Calculated properties

| formula | space group | theory | result |
|---|---|---|---|
| SnTe2 | P21/c | rev-vdW-DF2 | conventional cell volume (12 atoms) 424.5 Å³ |
| AlGe2TaO6 | P4/mmm | PBEsol | unit-cell volume 114.5 Å³; number of formula units Z 1; volume per atom 11.45 Å³ |
| AlIn3As4 | P-43m | PBEsol | unit-cell volume 214.1 Å³; number of formula units Z 1 |
| Mg4AgCu | I422 | LDA | conventional cell volume (Z = 2) 214.5 Å³; volume per atom 17.88 Å³ |
| TaNiB | P-62m | r2SCAN | unit-cell volume 98.01 Å³; number of formula units Z 3 |
| H2AlI5 | P1 | PET-OMat-S+D3(BJ) (machine-learned potential) | cell volume V 269.5 Å³; number of atoms in the cell 8 |
| CSe2 | R-3m | rVV10 | unit cell volume (hexagonal axes, Z = 3) 260.0 Å³ |
| C40 NbSi2 | P6222 | PBE | conventional cell volume 132.7 Å³; number of atoms in the cell 9 |
| CoRh3S8 | R-3m | r2SCAN+rVV10 | unit cell volume (hexagonal axes, 36 atoms) 628.3 Å³ |
| KAg6Se4 | I4/mmm | r2SCAN | cell volume V (Z = 2) 513.3 Å³ |
| AgCuIn4 | P4/mmm | r2SCAN | cell volume (Z = 1) 134.2 Å³ |
| CdHgZn2S4 | Amm2 | r2SCAN | unit cell volume 359.0 Å³; number of formula units Z 2 |